Within DFT-r2SCAN, triclinic TiLi$_2$Cs$_2$O$_4$ in P-1 is found to have an energy above hull of 0.0 meV/atom, a cohesive energy of 4.71 eV/atom and a density of 4.24 g/cm³. Ca2Ni3Ga in R-3m was studied in BEEF-vdW, where its volume equals 16.9 Å³ per atom. Within DFT-r2SCAN, hexagonal Sc$_2$GeTe in P6$_3$/mmc is found to have a lattice constant a of 4.024 Å, a lattice constant c of 13.40 Å, a density of 5.129 g/cm³ and a mean distance to the nearest neighbour of 2.803 Å. hexagonal MgMoTiC in P6$_3$mc was studied in DFT-r2SCAN, where its density of states within about 0.2 eV of the Fermi level equals 0.585 states/eV per atom. TaRhP in Pnma was studied in DFT-r2SCAN, where its field gradient Vzz (Ta) equals -10.3 ×10²¹ V/m², its field gradient's asymmetry (Ta) equals 0.29, its quadrupole coupling size (Ta) equals 791 MHz, its highest NQR line (Ta) equals 168 MHz, its field gradient Vzz (Rh) equals 1.70 ×10²¹ V/m² and its field gradient's asymmetry (Rh) equals 0.17. Tl3La2NdTe6 in C2/m was studied in r2SCAN+rVV10, where its field gradient Vzz (La) equals 0.81 ×10²¹ V/m², its field gradient's asymmetry (La) equals 0.20, its quadrupole coupling size (La) equals 4.03 MHz and its highest NQR line (La) equals 0.861 MHz. Within HSE06 + SOC, AgIn2AsTe2 in I-4m2 is found to have a undoped conductivity over relaxation time (300 K) of 0.00090 ×10¹⁸ per Ω m s, a undoped conductivity over relaxation time (600 K) of 0.076 ×10¹⁸ per Ω m s and a undoped conductivity over relaxation time (900 K) of 0.42 ×10¹⁸ per Ω m s. Within DFT-HSE06, Ag2CuAsS4 in C2 is found to have a formation energy of -0.21 eV per atom.